Simulation summary

formula & symmetry & system & functional & result \\
\hline
tetragonal Rh$_{6}$IrGa & P4/mmm, #123 & - & DFT-r2SCAN & calculated E$_{g}$ 0.00 eV \\
zavaritskite (BiOF) & - & electrons in the conduction band & r2SCAN with spin–orbit coupling & maximum S²σ/τ at 900 K for abs(S) ≥ 100 μV/K 17 ×10¹⁰ W/(m K² s) \\
tetragonal LaYAl$_{2}$ & P4/mmm, #123 & (110) surface plane, 10.3 Å thick film & vdW-DF3-opt1 & electronic DOS in a window of about ±0.2 eV centered on the Fermi energy 0.668 states/eV per atom \\
orthorhombic Ca$_{3}$Zn$_{2}$Ga$_{3}$ & Cmcm, #63 & - & DFT-r2SCAN & mean atomic volume 22.1 Å3/atom \\